Calculations on PbPd2Sm (space group Fm-3m, No. 225) with DFT (r2SCAN) yield a B0 of 103 GPa.